First-principles data

At the r2SCAN+rVV10 level, Sc2S2ICl [Pmm2] shows a unit cell volume of 156.9 Å³ and a number of formula units Z of 1.
At the WC level, PbCdSeTe [P3m1] shows a unit cell volume (Z = 1) of 140.2 Å³.